Formula & Symmetry & Functional & Result \\
\hline
MgCuAg & P4/nmm & r2SCAN & resistivity times mean free path along worst axis 10.7 ×10⁻¹⁶ Ω m² \\
Sr₄AuSb₂ & R3̄m & r²SCAN+rVV10 & resistivity times mean free path along worst axis 40.2 ×10⁻¹⁶ Ω m² \\
TiV₅Pd₂ & P4̄m2 & r2SCAN & resistivity times mean free path along worst axis 19.4 ×10⁻¹⁶ Ω m² \\
Ti₄InC₂As & P6̄m2 & r2SCAN & resistivity times mean free path along worst axis 30.9 ×10⁻¹⁶ Ω m² \\
PdInGa3 & P21/m & r2SCAN & resistivity times mean free path along worst axis 23.9 ×10⁻¹⁶ Ω m² \\
CoNiPd & C2/m & r2SCAN & resistivity times mean free path along worst axis 13.1 ×10⁻¹⁶ Ω m²; spin polarisation of current 52 % \\
Ca₃YAg₄ & P4/mmm & r2SCAN & resistivity times mean free path along worst axis 12.3 ×10⁻¹⁶ Ω m² \\
Mg₆Rh₅In & Immm & r2SCAN & resistivity times mean free path along worst axis 24.2 ×10⁻¹⁶ Ω m² \\
Ba₂Pd₃InSb₄ & P4̄m2 & r²SCAN+rVV10 & resistivity times mean free path along worst axis 69.1 ×10⁻¹⁶ Ω m² \\
WRhIr₄ & Cmmm & r2SCAN & resistivity times mean free path along worst axis 13.8 ×10⁻¹⁶ Ω m² \\
La3Cu2Sn3 & Cmcm & r2SCAN & resistivity times mean free path along worst axis 56.3 ×10⁻¹⁶ Ω m² \\
Sc₂Pt₂Ga₃Al & Cm & r2SCAN & resistivity times mean free path along worst axis 24.8 ×10⁻¹⁶ Ω m² \\